When A-type gadolinia (0001) is calculated with the study of adsorption in HSE06 (starting from r²SCAN's structures), the adsorption energy of H2O by HSE06 is -0.51 eV, the adsorption energy of NH3 by HSE06 is -0.55 eV and the adsorption energy of H2O less that of NH3 by HSE06 is 0.04 eV.